Simulation summary

According to r2SCAN, tetragonal Pt$_2$Cu$_2$Al (space group I4/mmm, tetragonal) has a density of states within about 0.2 eV of the Fermi energy of 0.204 states/eV per atom, an isotropic shear modulus μ (Hill approximation) of 66.35 GPa, an isotropic Young's modulus in the Voigt–Reuss–Hill (VRH) scheme of 178.9 GPa, a c$_{11}$ of 312.6 GPa, a c$_{12}$ of 123.8 GPa and a c$_{13}$ of 180.6 GPa.

At the HSE06 level, the (110) surface of Co2Pt3 (space group I4/mmm) (5.7 Å film) shows a density of states within about 0.2 eV of the Fermi energy of 0.363 states/eV per atom, a spin polarisation in the vicinity of the Fermi level of -39.91 % and a largest on-site spin moment of 2.538 μ_B.

At the r2SCAN+rVV10 level, monoclinic Y$_4$CoPd (010) (space group C2/c, monoclinic) (13.1 Å thick film) shows a density of states within about 0.2 eV of the Fermi energy of 1.121 states/eV per atom.

According to r2SCAN, Ge5Si4C (space group Imm2) (-3% biaxial strain in the (001) plane) has a density of states within about 0.2 eV of the Fermi energy of 0.053 states/eV per atom, a total energy per atom referenced to zero strain of 21.06 meV/atom and an average in-plane stress (σ$_{xx}$ + σ$_{yy}$)/2 (tensile > 0) of -6.002 GPa.

At the mTASK level, Sc4RuCo (space group P4/mmm) (+1.5% biaxial strain in the (001) plane) shows a density of states within about 0.2 eV of the Fermi energy of 0.278 states/eV per atom, a spin polarisation in the vicinity of the Fermi level of 80.83 % and a largest on-site spin moment of 1.490 μ_B.

According to vdW-DF-C09, monoclinic Re$_2$S$_3$Se (space group Pm, monoclinic) has a density of states within about 0.2 eV of the Fermi energy of 0.279 states/eV per atom.

According to HISS, tetragonal ScTa$_4$Fe$_5$ (110) (space group P4/mmm, tetragonal) (4.3 Å thick film) has a density of states within about 0.2 eV of the Fermi energy of 0.297 states/eV per atom, a spin polarisation in the vicinity of the Fermi level of -8.58 % and a largest on-site spin moment of 2.602 μ_B.

According to HSE06, a slab cut parallel to the (001) plane of Au$_3$Cu$_2$ (thickness ≈ 13 Å, indexed as {111} in the underlying tetragonal cell, Ag substituted for the outermost Au) (remark: doubtful) has a density of states within about 0.2 eV of the Fermi energy of 0.253 states/eV per atom.

At the LDA (VWN) level, cubic ZrZnNi$_4$ (space group F$\bar{4}$3m, cubic) (pressure: 2.5 GPa) shows a density of states within about 0.2 eV of the Fermi energy of 0.605 states/eV per atom.

At the HSE06 level, HfNbS3Te (space group P3m1) (+1.5% uniaxial strain along [1-100], other dimensions held) shows a density of states within about 0.2 eV of the Fermi energy of 0.318 states/eV per atom.

According to PBEsol, tetragonal Ta$_4$W$_5$ (space group I4/mmm, tetragonal) has a density of states within about 0.2 eV of the Fermi energy of 0.575 states/eV per atom, an isotropic shear modulus μ (Hill approximation) of 99.39 GPa, an isotropic Young's modulus in the Voigt–Reuss–Hill (VRH) scheme of 265.3 GPa, a c$_{11}$ of 417.2 GPa, a c$_{12}$ of 198.8 GPa and a c$_{13}$ of 184.2 GPa.

According to LAK, trigonal TaW$_4$Mo (space group P$\bar{3}$m1, trigonal) has a density of states within about 0.2 eV of the Fermi energy of 0.309 states/eV per atom.